Simulation summary

Compound, Space group, Theory, Result
TiSi3O8, C2/m, r²SCAN, unit cell volume (24 atoms) 202.0 Å³; volume per atom 8.416 Å³
vacancy-ordered double perovskite rubidium hexachlorostannate(IV), Fm-3m, TM, conventional cell volume 990.9 Å³; number of formula units Z 4; volume per atom 27.52 Å³